Within HSE06, MoTiTa$_{2}$Si$_{4}$ [#25] is found to have a theoretical E$_{g}$ of 0.00 eV. Within r²SCAN, Pd$_{5}$Y$_{4}$Ca [#123] is found to have a real part of the dielectric constant at a wavelength of 633 nm of -7.7 and an imaginary part of the dielectric constant at a wavelength of 633 nm of 8.8. A 2D form of Sn$_{2}$TiS$_{2}$Se$_{4}$ [#12] (1-layer) was studied in r²SCAN+D3(BJ), where its cleaving energy equals 0.32 J/m². InV$_{6}$Sb [#200] was studied in r²SCAN, where its theoretical E$_{g}$ equals 0.00 eV.